Simulation summary

MgTi$_{6}$S$_{2}$ in P$\bar{6}$2m, no. 189 / vdW-DF / computed E$_{g}$: 0.00 eV
Zn$_{2}$AuCaSi in I4mm, no. 107, -1.2% uniaxial strain along [100] / HISS / computed E$_{g}$: 0.00 eV